Computed values

monoclinic SrCa₃Mg₄Si₈O₂₄ (space group No. 3) by r²SCAN+rVV10 → total (electronic + ionic) dielectric constant 8.2
monoclinic Mg₂ZrTiN₄ (space group No. 10) by DFT-HSE06 → average distance between Mg and its 6 nearest neighbours 2.245 Å
monoclinic Al₃VO₇ (space group No. 5), (101̄) slab by DFT-r2SCAN → specific surface energy 1.21 J/m²
Mg2Ni3Sn (space group R-3m) by DFT-r2SCAN → density of states at the Fermi level 0.44 per eV per atom